* gadolinium indium oxide Gd₃InO₆ [Ia3̄, #206]: HSE06, on the structure from r2SCAN+U, of the electrons alone, at long wavelengths linear birefringence 0.000
* barium indium gallium oxide Ba₂InGaO₅ [Imma, #74], N at the O position (N_O), Wyckoff position 4c at (0.25, 0.25, 0.25), growth conditions giving the defect its lowest formation energy: r2SCAN with HSE06 band edges formation energy for E_F in the middle of the band gap 2.48 eV